Calculations on InZnFe6N2 (R-3m, no. 166) with r²SCAN yield a shear elastic modulus of 71 GPa and an elastic modulus (E) of 185 GPa.
Calculations on GaMgCa2N (P4/mmm, no. 123) with r²SCAN yield a shear elastic modulus of 43.4 GPa, an elastic modulus (E) of 105 GPa, a Poisson ratio (ν) of 0.21, a density of 3.08 g/cm^3, a bulk modulus under hydrostatic loading of 60.2 GPa and a universal elastic anisotropy (AU) of 0.29.
With r²SCAN, we obtain for Ca4Zn3Ge (R-3m) a shear elastic modulus of 23.6 GPa, an elastic modulus (E) of 59.3 GPa, a Poisson ratio (ν) of 0.25, a density of 3.70 g/cm^3, a bulk modulus under hydrostatic loading of 40.1 GPa and a universal elastic anisotropy (AU) of 1.4.
Calculations on RhPdTeO6 (P-31c, no. 163) with r²SCAN yield a shear elastic modulus of 52.7 GPa, an elastic modulus (E) of 142 GPa, a Poisson ratio (ν) of 0.35, a density of 7.06 g/cm^3 and a bulk modulus under hydrostatic loading of 145 GPa.
With r²SCAN, we obtain for Al3RhCo2Hf3 (P-62m, no. 189) a shear elastic modulus of 68.5 GPa, an elastic modulus (E) of 179 GPa, a Poisson ratio (ν) of 0.31, a density of 9.72 g/cm^3, a bulk modulus under hydrostatic loading of 152 GPa and a universal elastic anisotropy (AU) of 1.2.
With r2SCAN+U, we obtain for NiSr4Sb3O12 (Im-3m, no. 229) a shear elastic modulus of 85.1 GPa, an elastic modulus (E) of 214 GPa, a Poisson ratio (ν) of 0.26, a density of 6.07 g/cm^3, a bulk modulus under hydrostatic loading of 148 GPa and a universal elastic anisotropy (AU) of 0.03.
Calculations on Nb5O6 (P4/mmm, no. 123) with r²SCAN yield a shear elastic modulus of 71 GPa and an elastic modulus (E) of 189 GPa.
With r2SCAN+rVV10, we obtain for Nb4CsBr11 (Pmma, no. 51) a shear elastic modulus of 16.6 GPa, an elastic modulus (E) of 41.9 GPa, a Poisson ratio (ν) of 0.26, a density of 5.30 g/cm^3, a bulk modulus under hydrostatic loading of 25.7 GPa and a universal elastic anisotropy (AU) of 2.3.
Calculations on Y6Se3S2 (R-3m, no. 166) with r2SCAN+rVV10 yield a shear elastic modulus of 40.5 GPa, an elastic modulus (E) of 104 GPa, a Poisson ratio (ν) of 0.29, a density of 5.27 g/cm^3, a bulk modulus under hydrostatic loading of 81.2 GPa and a universal elastic anisotropy (AU) of 1.7.
With r²SCAN, we obtain for Zn3Pd3IrLi (Cmme, no. 67) a shear elastic modulus of 66 GPa and an elastic modulus (E) of 174 GPa.
With r²SCAN, we obtain for LaMg4Ag (Pmma) a shear elastic modulus of 23.1 GPa, an elastic modulus (E) of 59.2 GPa, a Poisson ratio (ν) of 0.28, a density of 3.84 g/cm^3, a bulk modulus under hydrostatic loading of 45.5 GPa and a universal elastic anisotropy (AU) of 1.9.
With r²SCAN, we obtain for ZnRu2Ti3 (P4/mmm, no. 123) a shear elastic modulus of 96.5 GPa, an elastic modulus (E) of 247 GPa, a Poisson ratio (ν) of 0.28, a density of 7.76 g/cm^3, a bulk modulus under hydrostatic loading of 184 GPa and a universal elastic anisotropy (AU) of 0.16.
With r2SCAN+U, we obtain for Fe2B2O5 (P-1, no. 2) a shear elastic modulus of 42.3 GPa, an elastic modulus (E) of 115 GPa, a Poisson ratio (ν) of 0.35, a density of 3.88 g/cm^3, a bulk modulus under hydrostatic loading of 119 GPa and a universal elastic anisotropy (AU) of 1.7.
Calculations on Zn6Y5Ca (Cmmm, no. 65) with r²SCAN yield a shear elastic modulus of 36.1 GPa, an elastic modulus (E) of 90.3 GPa, a Poisson ratio (ν) of 0.25, a density of 5.31 g/cm^3, a bulk modulus under hydrostatic loading of 60.3 GPa and a universal elastic anisotropy (AU) of 0.55.
With r²SCAN, we obtain for Sn8NiLa4 (Pmm2, no. 25) a shear elastic modulus of 35.4 GPa, an elastic modulus (E) of 88.3 GPa, a Poisson ratio (ν) of 0.25, a density of 7.09 g/cm^3, a bulk modulus under hydrostatic loading of 56.4 GPa and a universal elastic anisotropy (AU) of 0.61.
Calculations on WZr3N6 (Ibca, no. 73) with r²SCAN yield a shear elastic modulus of 107 GPa and an elastic modulus (E) of 278 GPa.
With r²SCAN, we obtain for InAgMg2 (P4/mmm, no. 123) a shear elastic modulus of 13.7 GPa, an elastic modulus (E) of 37.8 GPa, a Poisson ratio (ν) of 0.38, a density of 5.54 g/cm^3, a bulk modulus under hydrostatic loading of 53.0 GPa and a universal elastic anisotropy (AU) of 8.3.
Calculations on NiCoV2Nb2 (Amm2, no. 38) with r²SCAN yield a shear elastic modulus of 76 GPa and an elastic modulus (E) of 203 GPa.
Calculations on MoScSi (Pnma, no. 62) with r²SCAN yield a shear elastic modulus of 92 GPa and an elastic modulus (E) of 230 GPa.
With r2SCAN+U, we obtain for Ti11MgO20 (Cm, no. 8) a shear elastic modulus of 66.5 GPa, an elastic modulus (E) of 177 GPa, a Poisson ratio (ν) of 0.33, a density of 3.84 g/cm^3, a bulk modulus under hydrostatic loading of 174 GPa and a universal elastic anisotropy (AU) of 0.48.
With r2SCAN+rVV10, we obtain for Ca3AlAs3 (Pnma) a shear elastic modulus of 34 GPa and an elastic modulus (E) of 85 GPa.
With r²SCAN, we obtain for In4Pt4La3 (Immm, no. 71) a shear elastic modulus of 21.4 GPa, an elastic modulus (E) of 59.8 GPa, a Poisson ratio (ν) of 0.40, a density of 10.7 g/cm^3, a bulk modulus under hydrostatic loading of 97.4 GPa and a universal elastic anisotropy (AU) of 3.4.
With r2SCAN+U, we obtain for Fe5LiO8 (P4332, no. 212) a shear elastic modulus of 75 GPa and an elastic modulus (E) of 196 GPa.
Calculations on Pt5NiCo4 (P4/mmm, no. 123) with r²SCAN yield a shear elastic modulus of 97.5 GPa, an elastic modulus (E) of 256 GPa, a Poisson ratio (ν) of 0.31, a density of 15.9 g/cm^3, a bulk modulus under hydrostatic loading of 227 GPa and a universal elastic anisotropy (AU) of 1.4.
Calculations on delafossite CuYO2 (R-3m, no. 166) with r2SCAN+rVV10 yield a shear elastic modulus of 36 GPa and an elastic modulus (E) of 98 GPa.
Calculations on SmCsGeS4 (P212121, no. 19) with r2SCAN+rVV10 yield a shear elastic modulus of 13.8 GPa, an elastic modulus (E) of 35.1 GPa, a Poisson ratio (ν) of 0.28, a density of 4.15 g/cm^3, a bulk modulus under hydrostatic loading of 25.7 GPa and a universal elastic anisotropy (AU) of 1.1. As measured, it has a density of 4.12 g/cm³ (orthorhombic, calculated from X-ray cell).
With r2SCAN+rVV10, we obtain for Sn2AgYSe4 (P2/m, no. 10) a shear elastic modulus of 26.1 GPa, an elastic modulus (E) of 68.7 GPa, a Poisson ratio (ν) of 0.32, a density of 6.12 g/cm^3, a bulk modulus under hydrostatic loading of 61.8 GPa and a universal elastic anisotropy (AU) of 1.3.
With r²SCAN, we obtain for Al4SrBaO8 (P-31m, no. 162) a shear elastic modulus of 53.1 GPa, an elastic modulus (E) of 136 GPa, a Poisson ratio (ν) of 0.28, a density of 4.03 g/cm^3, a bulk modulus under hydrostatic loading of 103 GPa and a universal elastic anisotropy (AU) of 0.14.
With r²SCAN, we obtain for TiPd6Au (P4/mmm) a shear elastic modulus of 57.4 GPa, an elastic modulus (E) of 156 GPa, a Poisson ratio (ν) of 0.36, a density of 12.1 g/cm^3, a bulk modulus under hydrostatic loading of 185 GPa and a universal elastic anisotropy (AU) of 1.6.
With r²SCAN, we obtain for Ta2Sc2C3 (C2/m, no. 12) a shear elastic modulus of 132 GPa, an elastic modulus (E) of 316 GPa, a Poisson ratio (ν) of 0.20, a density of 8.55 g/cm^3, a bulk modulus under hydrostatic loading of 168 GPa and a universal elastic anisotropy (AU) of 0.46.
With r²SCAN, we obtain for Cr2Ag2O7 (P-1, no. 2) a shear elastic modulus of 14 GPa and an elastic modulus (E) of 39 GPa.
Calculations on SrIrAl2 (R-3m) with r²SCAN yield a shear elastic modulus of 44.2 GPa, an elastic modulus (E) of 111 GPa, a Poisson ratio (ν) of 0.26, a density of 6.14 g/cm^3, a bulk modulus under hydrostatic loading of 70.5 GPa and a universal elastic anisotropy (AU) of 3.4.